First-principles data

Q: What does r²SCAN give for YRh2Ir3 (space group P6/mmm)?
A: The position of the reflectivity dip is 400 nm and the reflectivity at the bottom of the spectral dip is 56 %.

Task: estimate the r²SCAN result for RbPH2 (space group C2/c).
Answer: principal EFG component V_zz at the H site 1.76 ×10²¹ V/m², EFG asymmetry parameter η at the H site 0.17, H quadrupolar coupling constant C_Q (absolute value) 0.122 MHz and frequency of the uppermost H NQR line 0.096 MHz